rhombohedral NaS₂Sc (R-3m) / r2SCAN, harmonic / upper edge divided by lower edge of the lowest-frequency gap in the r2SCAN phonon spectrum (set to 1 without a gap): 1 / upper limit of the r2SCAN phonon spectrum: 386 1/cm / r2SCAN-calculated lowest optical vibrational frequency at Γ (minus sign for imaginary modes): 145 1/cm / Na phonon band center from r2SCAN: 164 1/cm / RMS displacement of Na along one axis at 298 K (r2SCAN): 0.121 angstrom / RMS displacement of Na along one axis at 0 K (r2SCAN): 0.0689 angstrom
YbPtGe (Pnma) / r2SCAN, harmonic / upper edge divided by lower edge of the lowest-frequency gap in the r2SCAN phonon spectrum (set to 1 without a gap): 1.09 / upper limit of the r2SCAN phonon spectrum: 214 1/cm / r2SCAN-calculated lowest optical vibrational frequency at Γ (minus sign for imaginary modes): 67 1/cm / Ge phonon band center from r2SCAN: 164 1/cm / RMS displacement of Ge along one axis at 298 K (r2SCAN): 0.083 angstrom / RMS displacement of Ge along one axis at 0 K (r2SCAN): 0.0407 angstrom
hexagonal AuNdSb (P6₃/mmc) / r2SCAN, harmonic / upper edge divided by lower edge of the lowest-frequency gap in the r2SCAN phonon spectrum (set to 1 without a gap): 1 / upper limit of the r2SCAN phonon spectrum: 155 1/cm / r2SCAN-calculated lowest optical vibrational frequency at Γ (minus sign for imaginary modes): 35 1/cm / Sb phonon band center from r2SCAN: 119 1/cm / RMS displacement of Sb along one axis at 298 K (r2SCAN): 0.084 angstrom / RMS displacement of Sb along one axis at 0 K (r2SCAN): 0.0365 angstrom
perovskite H₃LiNi / r2SCAN, harmonic / upper edge divided by lower edge of the lowest-frequency gap in the r2SCAN phonon spectrum (set to 1 without a gap): 2.07 / upper limit of the r2SCAN phonon spectrum: 1824 1/cm / r2SCAN-calculated lowest optical vibrational frequency at Γ (minus sign for imaginary modes): 222 1/cm / r2SCAN H phonon band center: 1007 1/cm
orthorhombic AsNiSc₂ (Amm2) / r2SCAN, harmonic / upper edge divided by lower edge of the lowest-frequency gap in the r2SCAN phonon spectrum (set to 1 without a gap): 1 / upper limit of the r2SCAN phonon spectrum: 295 1/cm / r2SCAN-calculated lowest optical vibrational frequency at Γ (minus sign for imaginary modes): 131 1/cm / Ni phonon band center from r2SCAN: 144 1/cm / RMS displacement of Ni along one axis at 298 K (r2SCAN): 0.096 angstrom / RMS displacement of Ni along one axis at 0 K (r2SCAN): 0.0476 angstrom
Li8Ca3MgF16 (Pmm2) / r2SCAN, harmonic / upper edge divided by lower edge of the lowest-frequency gap in the r2SCAN phonon spectrum (set to 1 without a gap): 1 / upper limit of the r2SCAN phonon spectrum: 660 1/cm / r2SCAN-calculated lowest optical vibrational frequency at Γ (minus sign for imaginary modes): 30 1/cm